AgZnAsS3 (Cc, monoclinic) was studied in r2SCAN meta-GGA, where its modulus of rigidity equals 22.7 GPa, its tensile modulus equals 58.6 GPa, its Poisson coefficient equals 0.29, its ρ equals 4.54 g/cm³, its modulus of hydrostatic compression equals 45.4 GPa and its universal elastic anisotropy index equals 0.88. orthorhombic Y2W3O12 was studied in r2SCAN meta-GGA, where its conduction-band effective mass along b equals 1.1 m₀, its electron effective mass along c equals 1.2 m₀ and its me* along a equals 15 m₀. Lithium incorporated on the zinc sublattice in Cu2ZnIn2S5 (Cm, monoclinic) was studied in r2SCAN with HSE06 band edges, where its number of unpaired electrons per defect of charge 0 equals 1 and its number of unpaired electrons per defect of charge -1 equals 0.00. Within r2SCAN meta-GGA, K2NpIr3O12 (R-3m, rhombohedral) is found to have a mean Bader atomic volume of potassium of 23.6 Å³, a mean Bader atomic volume of neptunium of 14.1 Å³, a mean Bader atomic volume of iridium of 10.9 Å³ and a mean Bader atomic volume of oxygen of 14.5 Å³.